Ag4Zn8Ge (space group Pmm2) | r2SCAN | E_form: 0.06 eV atom⁻¹
Ta3VPt12 (space group Fmm2) | PBEsol | E_form: -0.66 eV atom⁻¹